Simulation summary

| compound | space group | case | functional | result |
|---|---|---|---|---|
| OsK2Br6(001) slab | #12 | 11.9 Å film | HSE06 | calculated band-gap energy 1.38 eV |
| RuKH2Cl8 | #2 | - | r2SCAN+rVV10 | mean Bader atomic volume of potassium 21.9 Å³; mean Bader atomic volume of ruthenium 11.8 Å³; mean Bader atomic volume of hydrogen 3.4 Å³; mean Bader atomic volume of chlorine 28.6 Å³ |
| K3FrH4 | #139 | - | r2SCAN+rVV10 | energy above the convex hull 42 meV per atom; mass density 2.80 g/cm3; ΔH_f (incl. SOC) -0.249 eV per atom |
| Ag3SrAs2 | #12 | - | r²SCAN | V_zz(Sr) -0.42 ×10²¹ V/m²; asymmetry parameter η of the Sr EFG tensor 0.19; size of the Sr NMR quadrupolar coupling C_Q 3.13 MHz; max. NQR freq. (Sr) 0.521 MHz |